DFT results

[SCAN] PbSrCrSnO6 (F-43m) (remark: another spin order may be lower): magnetic moment = 2.0 μB per formula unit
[DFT-r2SCAN] ZnRb2SiTe4 (I-42m, no. 121): magnetic moment = 0.00 μB per formula unit